DFT results

[DFT-r2SCAN] Sr2RhIr3Si4 [No. 115]: optical reflectivity R at 450 nm = 48 %, optical reflectivity R at 550 nm = 51 %, optical reflectivity R at 633 nm = 58 %, optical reflectivity R at 650 nm = 59 %
[DFT-r2SCAN] SiWCN [No. 156]: in-plane ρλ product = 8.559 10⁻¹⁶ Ω m², product of resistivity and electron mean free path along the c direction = 17.95 10⁻¹⁶ Ω m²
[r²SCAN+rVV10] palladium (111)/dititanium nitride (101): interfacial distance = 1.88 angstrom
[DFT-HSE06] a-Al2HfO5, Mo_Al center (remark: this method failed its lab check; a learned potential made the glass): site-to-site standard deviation of the ε(+3/+2) transition level relative to the valence band maximum = 0.38 eV, site-to-site standard deviation of the ε(+2/+1) transition level relative to the valence band maximum = 0.30 eV, site-to-site standard deviation of the ε(+1/0) transition level relative to the valence band maximum = 0.55 eV, site-to-site standard deviation of the ε(0/-1) transition level relative to the valence band maximum = 0.29 eV